First-principles data

| formula | symmetry | functional | bulk modulus [GPa] |
|---|---|---|---|
| TiV₃W₄ | Pmmm, orthorhombic | r2SCAN | 241 |
| SrAgAl₃ | I4mm, tetragonal | r2SCAN | 64 |
| CaPd₄In₂Sn | R3̄m, rhombohedral | r2SCAN | 103 |
| CsPtTeO6 | P312 | r2SCAN | 56 |
| NaFeF3 | Cmcm | r²SCAN+U | 68 |
| SrCa₂Zn | P4/mmm, tetragonal | PBEsol | 22 |
| InGa₃Al₂P₂As₄ | P1, triclinic | GFN1-xTB (tight binding) | 63 |
| Co₂Ni | Pnma, orthorhombic | SevenNet-0 (machine-learned potential) | 162 |
| Na₂Ba₁₂Ni₇O₂₇ | P321, trigonal | r2SCAN | 106 |
| LaRh₂Al₅ | Immm, orthorhombic | r2SCAN | 98 |
| WMo₄Ni | P1̄, triclinic | SevenNet-l3i5 (machine-learned potential) | 243 |
| Ba4Rh3O10 | P21/c | r2SCAN | 101 |
| Nb3Mn8Ir | P3m1 | r2SCAN | 109 |
| ScPdSn | F4̄3m, cubic | PBEsol | 105 |
| Ca2(CN2)F2 | P-3m1 | r²SCAN+rVV10 | 84 |
| CuMnTeO₆ | P4₂nm, tetragonal | r²SCAN+U | 192 |